Computed values

We ran DFT-r2SCAN on Sc6As2TeSe3 [C2/m] and found that its bulk modulus is 81 GPa. We ran r²SCAN with HSE06 band edges on N on B's site in Sr2CaBN3 [P4/mmm] (in the growth that favours it most) (remark: further charges may be stable) and found that its formation energy with Fermi level in mid gap is 1.79 eV. When Al2RhRu [#123] is calculated with DFT-r2SCAN, the colour CIELAB (L*) is 70, the colour CIELAB (a*) is -4, the colour CIELAB (b*) is -2 and the colour CIELAB (C*) is 5. When Sn2CaBa3 [#72] is calculated with DFT-r2SCAN, the highest phonon frequency is 193 cm-1, the mean phonon frequency is 86 cm-1, the Debye temperature of the mean phonon frequency is 164 K, the widest phonon gap is 0 cm-1, the zero point energy is 15.9 meV/atom and the isochoric specific heat at 298 K is 0.213 J/(g K). We ran DFT-r2SCAN on Al6Ni4La [#187] and found that its plasma frequency is 4.34 eV, its rms Fermi velocity is 4.63 ×10⁵ m/s, its resistivity times mean free path is 13.5 ×10⁻¹⁶ Ω m², its lowest plasma frequency is 3.51 eV, its highest plasma frequency is 5.65 eV and its resistivity times mean free path along best axis is 8.08 ×10⁻¹⁶ Ω m². When the BAs (100)/CaBr2 (100) interface is calculated with r²SCAN+rVV10 with HSE06 band edges, the valence offset (film less substrate) is 2.91 eV and the conduction offset (film less substrate) is -1.22 eV. We ran DFT-r2SCAN on Cd4MgS2Se3 [#44] (biaxially strained by +3% in the (001) plane, cell otherwise fixed) and found that its static permittivity is 10. We ran DFT-r2SCAN on the (001) face of Hg2Rb [#74] (top layer Rb, then 2 Hg) and found that its surface energy is 0.2 J/m². We ran DFT-r2SCAN on Bi2TaTi8 [#12] and found that its calculated band gap with spin-orbit coupling is 0.00 eV. When Cr4TaTi [#216] (biaxial ε∥ = +2%, (110) plane) is calculated with DFT-r2SCAN, the lowest optical phonon at the zone centre (negative if imaginary) is 168.9 cm⁻¹. When Rh2ZrY2 [#71] is calculated with DFT-r2SCAN, the nearest neighbours (Zr–Rh) is 2.61 Å and the nearest neighbours (Y–Rh) is 3.01 Å. We ran DFT-r2SCAN on Ni2Ga3 on GaN(000-1) and found that its interface energy is 1.58 J/m². We ran r²SCAN+rVV10 on BaSn3S4 [P21/m] and found that its density is 4.94 g/cm³, its energy above competing phases is 64 meV/atom and its cohesive energy is 4.06 eV/atom. We ran DFT-r2SCAN on the (111) surface of LaPd [Cmcm] and found that its surface energy is 0.9 J/m². We ran G0W0 from r²SCAN (with r²SCAN's spin-orbit coupling added) on BaCaSi [Pnma] and found that its calculated least direct gap by G0W0 with spin-orbit coupling is 0.73 eV and its calculated excess of the least direct gap over the band gap by G0W0 with spin-orbit coupling is 0.00 eV. We ran DFT (LDA) on rhombohedral graphite (C) [R-3m] (-2% uniaxial strain along [11-20]) (remark: without LO-TO splitting) and found that its top optical phonon is 1651 cm⁻¹. As measured, unstrained C (diamond, Fd-3m) has a highest zone-centre phonon of 1332 cm⁻¹ (single crystal, Raman).